C2H8MnN10 (space group P21) by r2SCAN+rVV10 -> elastic constant C46 2.2 GPa
TiTa2InB4 (space group Pmmm) by r²SCAN -> rigidity modulus 109 GPa, modulus of elasticity 274 GPa
CdGa2SnP4 (space group I-4), temperature: 300 by r2SCAN+rVV10 -> κL,c(300 K) from DFT (r2SCAN) + phonon BTE 24.02 W/m·K
AgFeRh4Ga2 (space group P4/mmm) by MS1 -> density of electronic states g(E) within roughly 0.4 eV on either side of the Fermi level 0.495 states/eV per atom, spin polarization ratio near the Fermi energy -10.18 %, largest single-site spin moment (m_max) 3.328 μB
tetragonal zinc germanium arsenide (101)/tetragonal zinc tin arsenide (101) interface, lattice match 2 by r2SCAN+rVV10 (remark: not checked against measurements) -> valence band lineup (ZnGeAs2 measured from ZnSnAs2) 0.00 eV, conduction band lineup (ZnGeAs2 measured from ZnSnAs2) 0.32 eV
MgCdZn2Te4 (space group Amm2) by GGA-PBEsol -> me* 0.09 mₑ
Sr2Ca2P2O (space group I4/mmm) by r2SCAN + spin-orbit coupling -> intrinsic conductivity per unit relaxation time (σ/τ) at T = 900 K 0.00083 ×10¹⁸ per Ω m s
Mg48Si34O85(OH)62 (space group Pm) by GGA-PBEsol (remark: it relaxed far from the starting structure) -> calculated band-gap energy 4.29 eV
Zr3Cu2Si4 (space group C2/m) by r²SCAN -> bulk elastic modulus 150 GPa
Ag2SbSiTe4 (space group Fmm2) by r2SCAN+rVV10 (remark: metallic, and in good metals electrons carry most of the heat) -> ratio of bulk modulus to shear modulus 2.98, longitudinal sound velocity 3.13 km/s, shear-wave speed cs 1.51 km/s, average speed of sound 1.69 km/s, Debye temperature (ΘD) 160 K, minimum lattice contribution to the thermal conductivity 0.34 W/m·K
Co14NiIr (space group P4/mmm) by r²SCAN -> total magnetic moment per atom 1.73 μ_B/atom
GdI3 (space group C2/m) by r2SCAN+rVV10 -> valence band effective density of states Nv at room temperature 1.1e+20 cm⁻³, splitting between the top valence band and the next same-spin band 0.03 eV
Hf3Mn2Ga6 (space group Pmmn), (001) facet, top layer Ga, then Ga and 4 Mn and, on the other side, top layer Hf, then 2 Ga and 2 Hf by r²SCAN -> avg. surface energy γs 1.63 J/m^2, directionally averaged mean tensile surface stress f 0.8 N/m
C14H24Ag2F4O4S4 (space group P-1) by r2SCAN+rVV10 -> convex hull distance ΔE_hull 183 meV/atom, cohesive energy Ec 4.23 eV/atom, ρ 2.16 g/cc
platinum(001) on a Sr-terminated orthorhombic perovskite-type strontium zirconate (101) substrate by r2SCAN+rVV10 with HSE06 band edges -> ΦBn 2.33 eV
BaAl2ZrO6 (space group P21/c), under 2.5 GPa pressure by vdW-DF-C09 -> hole effective mass (harmonic mean over directions) 1.425 mₑ
Mg2Zn3SSe4 (space group R3m), (10-10) plane strained biaxially by -0.8% by r²SCAN -> lowest optical phonon frequency at Γ (imaginary shown as negative) 36.68 cm⁻¹
Sr6In2Ga (space group Fmmm) by r²SCAN -> elastic constant C11 43.8 GPa, elastic constant C12 13.3 GPa, elastic constant C13 7.9 GPa, elastic constant C22 27.9 GPa, elastic constant C23 13.2 GPa, elastic constant C33 44.8 GPa
Y2RhIrAl (space group Imm2) by PBEsol + spin-orbit coupling -> phonon energy at 50% accumulation of the 77 K electrical resistivity 12 meV
GaCuS2 (space group R-3m) by revTPSS -> me* 0.31 mₑ [lab value: GaCuS2 (I-42d): electron mass = 0.13 m_e (phase-shift-difference)]
Li2Ca2Si5O13 (space group P-1) by r²SCAN -> shortest Si–O bond length 1.59 Å, shortest Li–O bond length 1.82 Å, shortest Ca–O bond length 2.26 Å
Te4Sb3AsCl4 (space group Cm), (001) plane strained biaxially by -2% by DD-RSH-CAM -> calculated minimum direct energy gap 1.313 eV
Ru2SiP (space group P4/mmm) by vdW-DF2 -> lowest optical phonon frequency at Γ (imaginary shown as negative) 53.96 cm⁻¹
GaN, (C_N–V_Ga) defect complex by HSE (remark: C_N–v_Ga(0) can rearrange into a lower defect; C_N–v_Ga can rearrange into a lower defect) -> (0/3-) defect level above the top of the valence band 2.39 eV, (0/3-) defect level below the bottom of the conduction band 0.81 eV